Computed values

According to DFT-r2SCAN, ZnSeO4 (space group Pnma) has a conventional cell volume (24 atoms) of 299.0 Å³ and a volume per atom of 12.46 Å³.
At the rMS-RPBEl level, HfSn2NbS8 (space group C2/m) shows a conventional cell volume (Z = 2) of 582.6 Å³ and a volume per atom of 24.27 Å³.
According to DFT-PBE, KLaTi2O6 (space group Fm-3m) has a unit-cell volume (Z = 4) of 486.1 Å³.
At the DFT-PBEsol level, monoclinic Al2 As3 Ga2 N1 (space group Pm, #6) shows a conventional cell volume of 154.8 Å³, a number of formula units Z of 1 and a volume per atom of 19.35 Å³.
According to PET-OMAD-S (machine-learned potential), trigonal Al1 Ga1 N1 P1 (space group P3m1, #156) has a cell volume V of 61.80 Å³ and a number of atoms in the cell of 4.
At the rSCAN level, orthorhombic O4 Sc1 Ta1 (space group Cmmm, #65) shows a cell volume V (Z = 2) of 142.7 Å³.
At the DFT-PBE level, Fe3Al2Si4 (space group Cmcm) shows a unit cell volume of 450.0 Å³ and a number of atoms in the cell of 36.
According to DFT-PBEsol, hexagonal Al3 Co1 Hf3 Ni2 (space group P-62m, #189) has a volume of the conventional unit cell (9 atoms) of 136.6 Å³.